| Crystal | Symmetry | Theory | Result |
|---|---|---|---|
| Mn3NiP2 | Pmc21 | r²SCAN | mean atoms-in-molecules (AIM) charge on Mn 0.79 e; mean atoms-in-molecules (AIM) charge on Ni -0.05 e; mean atoms-in-molecules (AIM) charge on P -1.16 e |
| orthorhombic SrY2S4 | Cmcm, No. 63 | r2SCAN+rVV10 | mean atoms-in-molecules (AIM) charge on Sr 1.55 e; mean atoms-in-molecules (AIM) charge on Y 2.03 e; mean atoms-in-molecules (AIM) charge on S -1.40 e |